First-principles data

[r2SCAN+U+rVV10] Rb2CuBr4 (P4/mmm): electrons per atom (filled shells, Rb 4p) = 6.0, band centre from the valence band top (filled shells, Rb 4p) = -9.46 eV, electrons per atom (filled shells, Cu 3d) = 9.5, band centre from the valence band top (filled shells, Cu 3d) = -3.44 eV, electrons per atom (filled shells, Br 4p) = 5.6, band centre from the valence band top (filled shells, Br 4p) = -1.61 eV
[DFT (r2SCAN)] Sc3As2 (Pnma): electrons per atom (filled shells, Sc 3d) = 1.9, band centre from the Fermi level (filled shells, Sc 3d) = -2.00 eV, electrons per atom (filled shells, As 4s) = 1.6, band centre from the Fermi level (filled shells, As 4s) = -11.38 eV, electrons per atom (filled shells, As 4p) = 4.1, band centre from the Fermi level (filled shells, As 4p) = -3.36 eV
[r2SCAN+U] Sr2BiNiO6 (I4/m, #87): electrons per atom (filled shells, O 2p) = 5.1, band centre from the valence band top (filled shells, O 2p) = -2.32 eV
[DFT (r2SCAN)] Mn2Pt4Cu3 (C2/m): electrons per atom (filled shells, Mn 3d) = 5.5, band centre from the Fermi level (filled shells, Mn 3d) = -3.04 eV, electrons per atom (filled shells, Pt 5d) = 9.1, band centre from the Fermi level (filled shells, Pt 5d) = -3.41 eV, electrons per atom (filled shells, Cu 3d) = 9.8, band centre from the Fermi level (filled shells, Cu 3d) = -2.63 eV
[r2SCAN+rVV10] C12H15N7O2 (P21/m): electrons per atom (filled shells, C 2p) = 2.5, band centre from the valence band top (filled shells, C 2p) = -5.82 eV, electrons per atom (filled shells, H 1s) = 0.6, band centre from the valence band top (filled shells, H 1s) = -6.08 eV, electrons per atom (filled shells, O 2p) = 4.7, band centre from the valence band top (filled shells, O 2p) = -3.46 eV
[DFT (r2SCAN)] La2Pt2Cu (C2/m): electrons per atom (filled shells, Cu 3d) = 9.7, band centre from the Fermi level (filled shells, Cu 3d) = -3.05 eV
[DFT (r2SCAN)] Y2RhSb (P21/m, #11): electrons per atom (filled shells, Sb 5p) = 3.8, band centre from the Fermi level (filled shells, Sb 5p) = -3.02 eV
[r2SCAN+rVV10] C6H4KNO3 (P21/c): electrons per atom (filled shells, K 3p) = 6.0, band centre from the valence band top (filled shells, K 3p) = -12.20 eV, electrons per atom (filled shells, C 2p) = 2.7, band centre from the valence band top (filled shells, C 2p) = -4.84 eV, electrons per atom (filled shells, O 2p) = 4.5, band centre from the valence band top (filled shells, O 2p) = -3.52 eV
[DFT (r2SCAN)] Mg4PdGa (I422, #97): electrons per atom (filled shells, Pd 4d) = 9.6, band centre from the Fermi level (filled shells, Pd 4d) = -3.62 eV, electrons per atom (filled shells, Ga 4s) = 1.5, band centre from the Fermi level (filled shells, Ga 4s) = -6.98 eV, electrons per atom (filled shells, Ga 4p) = 3.5, band centre from the Fermi level (filled shells, Ga 4p) = -2.93 eV
[DFT (r2SCAN)] Zr3Rh5Si2 (P4/mbm, #127): electrons per atom (filled shells, Zr 4d) = 2.9, band centre from the Fermi level (filled shells, Zr 4d) = -2.89 eV, electrons per atom (filled shells, Rh 4d) = 8.3, band centre from the Fermi level (filled shells, Rh 4d) = -3.32 eV, electrons per atom (filled shells, Si 3p) = 2.7, band centre from the Fermi level (filled shells, Si 3p) = -4.71 eV
[DFT (r2SCAN)] VIr7 (Fm-3m): electrons per atom (filled shells, V 3d) = 3.8, band centre from the Fermi level (filled shells, V 3d) = -2.64 eV, electrons per atom (filled shells, Ir 5d) = 7.9, band centre from the Fermi level (filled shells, Ir 5d) = -3.96 eV
[DFT (r2SCAN)] Cu3Au4 (C2/m, #12): electrons per atom (filled shells, Cu 3d) = 9.8, band centre from the Fermi level (filled shells, Cu 3d) = -2.45 eV, electrons per atom (filled shells, Au 5d) = 9.8, band centre from the Fermi level (filled shells, Au 5d) = -4.69 eV
[r2SCAN+rVV10] PaOCl (R-3m): electrons per atom (filled shells, Pa 6d) = 1.7, band centre from the valence band top (filled shells, Pa 6d) = -5.31 eV, electrons per atom (filled shells, Pa 5f) = 1.8, band centre from the valence band top (filled shells, Pa 5f) = -1.55 eV, electrons per atom (filled shells, O 2p) = 4.5, band centre from the valence band top (filled shells, O 2p) = -6.59 eV
[r2SCAN+rVV10] FrCaBr3 (Pm-3m): electrons per atom (filled shells, Br 4p) = 5.8, band centre from the valence band top (filled shells, Br 4p) = -1.04 eV
[DFT (r2SCAN)] BiTiBO5 (C2/c, #15): electrons per atom (filled shells, B 2p) = 1.0, band centre from the valence band top (filled shells, B 2p) = -5.51 eV, electrons per atom (filled shells, O 2p) = 4.9, band centre from the valence band top (filled shells, O 2p) = -3.34 eV
[DFT (r2SCAN)] YbFeB4 (Pbam, #55): electrons per atom (filled shells, Yb 5d) = 2.0, band centre from the Fermi level (filled shells, Yb 5d) = -5.13 eV, electrons per atom (filled shells, Yb 4f) = 13.5, band centre from the Fermi level (filled shells, Yb 4f) = -0.58 eV, electrons per atom (filled shells, Fe 3d) = 6.7, band centre from the Fermi level (filled shells, Fe 3d) = -2.56 eV
[r2SCAN+rVV10] Al2GeBr8 (C2/m, #12): electrons per atom (filled shells, Al 3p) = 1.6, electrons per atom (filled shells, Ge 4s) = 2.0, band centre from the valence band top (filled shells, Ge 4s) = -5.90 eV, electrons per atom (filled shells, Ge 4p) = 1.6, electrons per atom (filled shells, Br 4p) = 5.3, band centre from the valence band top (filled shells, Br 4p) = -1.94 eV
[DFT (r2SCAN)] GdAg2Zn3 (P6/mmm): electrons per atom (filled shells, Zn 3d) = 10, band centre from the Fermi level (filled shells, Zn 3d) = -7.48 eV
[DFT (r2SCAN)] Rb7NaSi8 (Pa-3): electrons per atom (filled shells, Rb 4p) = 6.0, band centre from the valence band top (filled shells, Rb 4p) = -11.73 eV, electrons per atom (filled shells, Si 3p) = 3.1, band centre from the valence band top (filled shells, Si 3p) = -1.35 eV
[DFT (r2SCAN)] ordered Ti3Ga1.5Al0.5 (P21/m, #11): electrons per atom (filled shells, Ti 3d) = 2.9, band centre from the Fermi level (filled shells, Ti 3d) = -1.43 eV, electrons per atom (filled shells, Ga 4s) = 1.2, band centre from the Fermi level (filled shells, Ga 4s) = -6.92 eV, electrons per atom (filled shells, Ga 4p) = 2.5, band centre from the Fermi level (filled shells, Ga 4p) = -2.79 eV
[DFT (r2SCAN)] BaCu3Zn (P21/m): electrons per atom (filled shells, Ba 5p) = 6.0, band centre from the Fermi level (filled shells, Ba 5p) = -13.97 eV, electrons per atom (filled shells, Cu 3d) = 9.8, band centre from the Fermi level (filled shells, Cu 3d) = -2.96 eV, electrons per atom (filled shells, Zn 3d) = 10, band centre from the Fermi level (filled shells, Zn 3d) = -7.35 eV
[DFT (r2SCAN)] Zr2Ti3Ge4 (P21/c, #14): electrons per atom (filled shells, Zr 4d) = 3.2, band centre from the Fermi level (filled shells, Zr 4d) = -2.07 eV, electrons per atom (filled shells, Ti 3d) = 3.0, band centre from the Fermi level (filled shells, Ti 3d) = -1.58 eV, electrons per atom (filled shells, Ge 4s) = 1.3, band centre from the Fermi level (filled shells, Ge 4s) = -9.10 eV
[r2SCAN+rVV10] Y4PTe3 (Cmmm): electrons per atom (filled shells, Y 4d) = 2.2, electrons per atom (filled shells, P 3p) = 3.9, band centre from the Fermi level (filled shells, P 3p) = -3.58 eV, electrons per atom (filled shells, Te 5s) = 1.6, band centre from the Fermi level (filled shells, Te 5s) = -12.62 eV, electrons per atom (filled shells, Te 5p) = 4.6
[DFT (r2SCAN)] Ni5SbAs (P4/mmm, #123): electrons per atom (filled shells, Ni 3d) = 8.9, band centre from the Fermi level (filled shells, Ni 3d) = -2.11 eV, electrons per atom (filled shells, Sb 5s) = 1.6, band centre from the Fermi level (filled shells, Sb 5s) = -11.24 eV, electrons per atom (filled shells, Sb 5p) = 3.7, band centre from the Fermi level (filled shells, Sb 5p) = -5.35 eV